DFT results

CoFeO2(OH)2 (P2_1/c) | r2SCAN+rVV10 | cell volume (Z = 2) 118.4 Å³ | volume per atom 7.400 Å³
willemite-II Si3N4 | DFT (LDA) | cell volume 265.3 Å³ | number of formula units Z 4 | volume per atom 9.475 Å³
rock-salt MgS (Fm-3m) | DFT-r2SCAN | cell volume V 140.9 Å³ | number of atoms in the cell 8
TiNbW2N4 (Amm2) | SG4 | unit cell volume 159.9 Å³ | number of formula units Z 2
ordered Ba0.5Ca0.5O (Pnma) | DFT-r2SCAN | unit cell volume (16 atoms) 281.8 Å³ | volume per atom 17.61 Å³
PbCd3SeTe3 (Pmm2) | PET-OMat-S+D3(BJ) (machine-learned potential) | volume of the conventional unit cell 288.6 Å³ | number of formula units Z 1
Ti3In2 (R-3m) | WC | volume of the conventional unit cell (hexagonal axes) 273.8 Å³ | number of formula units Z 3
InBi5 (P-62m) | DFT-PBE | unit-cell volume (6 atoms) 191.4 Å³
IrNi (R-3m) | DFT (LDA) | cell volume V (hexagonal axes, 6 atoms) 72.94 Å³
EuCuScTe3 (Cmcm) | r2SCAN+rVV10 | conventional cell volume (Z = 4) 642.7 Å³ | volume per atom 26.78 Å³
Y2SiCrO8 (I-4) | DFT-PBEsol | volume of the unit cell (24 atoms) 268.4 Å³
SrCoAlO6 (P-31c) | DFT-PBEsol | volume of the conventional unit cell (Z = 2) 223.5 Å³
Ta2Nb5 (I4/mmm) | vdW-DF | volume of the conventional unit cell 261.4 Å³ | number of atoms in the cell 14
wurtzite-stannite Cu2CdGeS4 (Pmn2_1) | B3LYP | unit cell volume (16 atoms) 339.0 Å³
CrBe2 (Fd-3m) | DFT-r2SCAN | volume of the unit cell (24 atoms) 228.7 Å³
Cs2MnNiI6 (P-3m1) | DFT-PBE | unit cell volume 408.5 Å³ | number of formula units Z 1